Simulation summary

- CuSeO3 in P21/m, No. 11: HSE (remark: other calculations of this phase find no net moment) magnetic moment 1.00 μB per formula unit
- Cu4CaAs3 in P4/mmm, No. 123: r²SCAN magnetic moment per formula unit 0.00 μB
- CsTaS3 in P63mc: r²SCAN net moment per formula unit 0.00 μB
- VOCl in Pmmn, No. 59: HSE (remark: other calculations of this phase find no net moment) magnetic moment 2.00 μB/formula unit
- Hg3Al2Sn6I16Cl8 in P-1: HSE06+D3 total magnetic moment 0.00 μB per formula unit
- CoNi3HfZrSi4 in P2: GGA-PBEsol (remark: another spin order may be lower) total spin moment 0.84 μB/formula unit
- Mo6Li5O12 in P-1, No. 2: r²SCAN+U magnetic moment 0.00 μB/formula unit
- CrMgK2F6 in I4/mmm, No. 139: r²SCAN+U net moment per formula unit 4.0 μB